Calculated properties

When rhombohedral argentic fluoride (space group R-3m) is calculated with DFT (r2SCAN) (remark: the magnetic order is undecided), the total magnetic moment is 1.00 μB/formula unit.
When orthorhombic Ni$_3$Li (space group Pmm2) is calculated with hybrid DFT (HSE06) (remark: another spin order may be lower), the total magnetic moment is 1.92 μB/formula unit.
When monoclinic Li$_3$Ni$_2$RuO$_6$ (space group C2) is calculated with r2SCAN+U, the total magnetic moment is 0.00 μB/formula unit.
When monoclinic Ti$_2$NbCo$_4$Ag (space group P2/m) is calculated with DFT (PBEsol) (remark: another spin order may be lower), the total magnetic moment is 1.35 μB/formula unit.
When tetragonal ZnNi$_2$O$_4$ (space group I4$_1$/amd) is calculated with DFT (PBE), the total magnetic moment is 2.00 μB/formula unit.
We ran DFT (r2SCAN) on antiperovskite Nd$_3$SnN (space group Pm-3m) (remark: 4f moments left out) and found that its total magnetic moment is 0.00 μB/formula unit.
We ran rev-vdW-DF2 on AgF (space group Cmcm) and found that its total magnetic moment is 0.00 μB/formula unit.
When tetragonal Zn$_2$AuGaTe$_4$ (space group I-42m) is calculated with r2SCAN+rVV10, the total magnetic moment is 0.00 μB/formula unit.
We ran r2SCAN+rVV10 on rhombohedral Sc$_2$SiI$_2$ (space group R-3m) and found that its total magnetic moment is 0.00 μB/formula unit.
We ran hybrid DFT (HSE06) on rhombohedral RuGaCl$_6$ (space group R-3) (remark: another spin order may be lower) and found that its total magnetic moment is 1.00 μB/formula unit.
We ran DFT (r2SCAN) on tetragonal Co$_2$MnS$_4$ (space group P4$_1$22) and found that its total magnetic moment is 1.00 μB/formula unit.
When tetragonal Pd$_{19}$Tl$_5$ (space group P4/mmm) is calculated with DFT (r2SCAN), the total magnetic moment is 0.00 μB/formula unit.
We ran DFT (r2SCAN) on hexagonal Zr$_2$Pd$_3$Al (space group P6$_3$/mmc) and found that its total magnetic moment is 1.30 μB/formula unit.
When NaLu3O5 (space group Cm) is calculated with r2SCAN+rVV10, the total magnetic moment is 0.00 μB/formula unit.
When orthorhombic PoO(TeO$_3$) (space group Pnma) is calculated with r2SCAN+rVV10, the total magnetic moment is 0.00 μB/formula unit.
When Mn6Fe3CoGe6 (space group P312) is calculated with DFT (PBEsol) (remark: another spin order may be lower), the total magnetic moment is 22.19 μB/formula unit.
We ran DFT (r2SCAN) on rhombohedral Li$_5$H (space group R-3m) and found that its total magnetic moment is 0.00 μB/formula unit.
When hexagonal LaPdAs (space group P6$_3$/mmc) is calculated with DFT (r2SCAN), the total magnetic moment is 0.00 μB/formula unit.
When trirutile copper(II) tantalate is calculated with r2SCAN+rVV10 (remark: other calculations of this phase find no net moment), the total magnetic moment is 1.00 μB/formula unit.
When trigonal NaCuGaF$_6$ (space group P-31c) is calculated with DFT (r2SCAN), the total magnetic moment is 1.00 μB/formula unit.
When orthorhombic Co$_3$Ag (space group Pmmn) is calculated with hybrid DFT (HSE06) (remark: another spin order may be lower), the total magnetic moment is 6.37 μB/formula unit.
When NaAgBaMnV2O8 (space group P3m1) is calculated with DFT (r2SCAN) (remark: another spin order may be lower), the total magnetic moment is 5.00 μB/formula unit.
When tetragonal Sc$_3$VO (space group P4/mmm) is calculated with DFT (r2SCAN), the total magnetic moment is 0.00 μB/formula unit.
When Na2LiRhH4 (space group Cmcm) is calculated with DFT (r2SCAN), the total magnetic moment is 0.00 μB/formula unit.